DFT results

Q: What does r2SCAN meta-GGA give for monoclinic ordered Al1.5Ga0.5O3 [Cm]?
A: The unit-cell volume (20 atoms) is 194.0 Å³.

Q: What does r2SCAN+rVV10 give for triclinic C12ClF15Si4 [P1]?
A: The volume of the unit cell (Z = 2) is 862.1 Å³.